First-principles data

At the DFT-HSE06 level, tetragonal DyMoO4 in I41/amd (remark: doubtful) shows a calculated bandgap energy of 1.4 eV. At the DFT-HSE06 level, monoclinic AgZnInSe3 in Cm shows a calculated bandgap energy of 0.9 eV. According to DD-r2SCANH, cubic SrCaAuSb in F-43m (uniaxial strain ε = +0.75% along [100]) has a calculated bandgap energy of 0.8 eV. At the DFT-HSE06 level, Hf2GaBi3 in P-4m2 shows a calculated bandgap energy of 0.0 eV. At the DFT-r2SCAN level, rhombohedral BaTcF6 in R-3 shows a calculated bandgap energy of 2.8 eV. At the DFT-HSE06 level, monoclinic Ba6AsSe2I3 in C2/m shows a calculated bandgap energy of 0.0 eV. At the v2-sregTM level, cubic Ru7Pd in Im-3m shows a calculated bandgap energy of 0.0 eV. At the DFT-HSE06 level, MgCoP2O7 in P-1 shows a calculated bandgap energy of 4.9 eV. According to DFT-HSE06, monoclinic ordered Mg0.25Zn0.75WO4 in P2 has a calculated bandgap energy of 4.5 eV. At the optPBE-vdW level, monoclinic TiPt2S2Se4 in Cm (under +3% shear between [100] and [010]) shows a calculated bandgap energy of 0.5 eV. According to GW (G₀W₀@r2SCAN), monoclinic CsH5P2O6 in C2/c has a calculated bandgap energy of 10.1 eV. According to r2SCAN+rVV10, trigonal Hg3PCl3 in P-3m1 has a calculated bandgap energy of 1.9 eV. According to DFT-HSE06, triclinic BiTiOsO6 in P1 has a calculated bandgap energy of 2.1 eV. At the DFT-HSE06 level, rhombohedral BeCd2ZnSe4 in R3m shows a calculated bandgap energy of 1.9 eV. According to DFT-HSE06, LiHf2N3 in Cmcm has a calculated bandgap energy of 1.5 eV. According to HISS, BeZn4S4Te in R3m has a calculated bandgap energy of 1.6 eV. According to DFT-HSE06, cubic Ba6UO8 in Fm-3m has a calculated bandgap energy of 0.0 eV. At the DFT-HSE06 level, hexagonal RbCuTe in P-6m2 shows a calculated bandgap energy of 1.5 eV. According to DFT-HSE06, BaMgAg2Te2F2 in P4mm has a calculated bandgap energy of 0.9 eV. When GeS2 (amorphous) is measured, the optical gap is 3.07 eV. According to DD-r2SCANH with spin-orbit coupling, orthorhombic GeS2 in Cmmm has a calculated bandgap energy of 2.8 eV. According to G₀W₀@PBE, antifluorite K2Se (r2SCAN+rVV10 optimized structure) has a calculated bandgap energy of 3.9 eV. According to HSE12s, cubic ScAu2Zn in Fm-3m has a calculated bandgap energy of 0.0 eV. At the LAK level, La2Mo2C3 in C2/m (-1.5% biaxial strain in the (100) plane) shows a calculated bandgap energy of 0.0 eV. At the GW (G₀W₀@r2SCAN) level, CsSmS2 in R-3m (remark: 4f levels left out) shows a calculated bandgap energy of 3.8 eV.